DFT results

- Be$_{3}$MgTe$_{4}$ in P-43m, No. 215: r2SCAN+rVV10 unit-cell volume (Z = 1) 201.1 Å³